Computed values

DFT (r2SCAN) run on La2RhCuGe2 (space group P-6m2) finished: unit cell volume = 134.2 Å³, number of formula units Z = 1
DFT-PBEsol run on NaHCl2 (space group Pnnm) finished: unit cell volume (Z = 2) = 166.2 Å³
DFT-PBEsol run on Y2AuCu (space group P4/mmm) finished: unit cell volume = 85.42 Å³, number of formula units Z = 1
DFT (r2SCAN) run on Zr6GaTe2 (space group P-62m) finished: unit cell volume = 197.1 Å³, number of formula units Z = 1
DFT-PBEsol run on TaMoCo6 (space group P-6m2) finished: unit cell volume = 90.24 Å³, number of formula units Z = 1
hybrid DFT (HSE06) run on Tl3TaS4 (space group I-43m) finished: unit cell volume = 475.5 Å³, number of formula units Z = 2
DFT-PBEsol run on HfTiW (space group Imma) finished: unit cell volume = 213.3 Å³, number of atoms in the cell = 12
DFT-PBEsol run on Sn6Al2PN (space group C2/m) finished: unit cell volume = 431.6 Å³, number of formula units Z = 2